First-principles data

r²SCAN+rVV10 gives tetragonal Ba₄Ga₂Te₂S₅ in P4/mbm a one-dimensional r.m.s. amplitude of vibration of barium atoms at 298 K of 0.102 Å, a one-dimensional r.m.s. amplitude of vibration of gallium atoms at 298 K of 0.098 Å, a one-dimensional r.m.s. amplitude of vibration of tellurium atoms at 298 K of 0.100 Å and a one-dimensional r.m.s. amplitude of vibration of sulfur atoms at 298 K of 0.105 Å. r²SCAN+rVV10 predicts that monoclinic La₆Si₂BiTe₃ in C2/m has a mean atoms-in-molecules (AIM) charge on La of 1.56 e, a mean atoms-in-molecules (AIM) charge on Si of -1.92 e, a mean atoms-in-molecules (AIM) charge on Bi of -1.55 e and a mean atoms-in-molecules (AIM) charge on Te of -1.33 e. DFT (r2SCAN) predicts that the (1 0 0) surface of orthorhombic Ca₂SiO₃(OH)₂ in Pbca (top layer H, then O, O (out of SiO), Si (out of SiO), Ca, O, OH and O, from the bulk band edges) has a valence band maximum below the vacuum level of 6.22 eV. DFT (r2SCAN) predicts that RhPd2AuIn4 in R-3m has a density of states at the Fermi level with spin-orbit coupling of 0.43 per eV per atom. DFT (r2SCAN) predicts that rhombohedral Ni₃VSeS₃ in R3m has a Drude plasma energy ħΩ_p of 1.32 eV, a √⟨v_F²⟩ of 2.07 ×10⁵ m/s, an interconnect figure of merit ρλ of 64.3 ×10⁻¹⁶ Ω m², a minimum plasma frequency of 1.27 eV, a largest principal plasma frequency of 1.40 eV and a resistivity × MFP along the best axis of 59.2 ×10⁻¹⁶ Ω m². r²SCAN+rVV10 gives trigonal SrUZrS₆ in P-31c a convex hull distance ΔE_hull of 108 meV per atom, a cohesive energy per atom of 5.30 eV/atom, a volumetric mass density of 4.26 g/cc and a SOC-corrected formation energy of -1.725 eV/atom. DFT (r2SCAN) predicts that tetragonal SrMg₄Au₅ in P4/mmm has a Mg–Au nearest-neighbor distance of 2.81 Å and a Sr–Au nearest-neighbor distance of 3.27 Å. DFT (r2SCAN) predicts that MgNi6In8 in R-3 has a Ni quadrupolar coupling constant CQ (absolute value) of 2.32 MHz and a Ni NQR frequency ν_NQR (highest line) of 1.28 MHz.